trigonal NaRhTeO₆ in P3̄1c; r2SCAN; mean Rh spin magnetic moment including the spin polarization it induces 1.99 μ_B
KLi2P in Fm-3m; r2SCAN (remark: without LO-TO splitting); highest optical phonon frequency at Γ 284 1/cm
stannite-type AZTS, point defect Sb_{Sn}; r2SCAN with HSE06 band edges; no-phonon line energy for hole trapping by the defect in charge state 0 0.79 eV; Franck-Condon shift dFC for capture of a hole by a center of charge 0 0.36 eV; mean phonon energy ħω for hole capture at q = 0 30 meV; lower bound on the Huang–Rhys factor S for hole capture in charge state 0 11.9; classical hole capture barrier from the configuration coordinate diagram (initial charge 0) 0.13 eV; luminescence peak if a centre of charge 0 captures a hole radiatively 0.43 eV
hexagonal Sb2Te in P-3m1, (01-11) surface; r2SCAN+D4; E_surf 0.43 J/m^2